Within r2SCAN, Pt8Pd2Fe (space group C2/m, monoclinic) is found to have a magnetic moment at the Fe site of 3.56 Bohr magnetons and a magnetic moment at the Pd site of 0.23 Bohr magnetons.
Within r2SCAN, AgLiKF6 (space group C2, monoclinic) is found to have a first-neighbor distance r(Ag–F) of 1.92 Å, a first-neighbor distance r(Li–F) of 1.93 Å and a first-neighbor distance r(K–F) of 2.61 Å.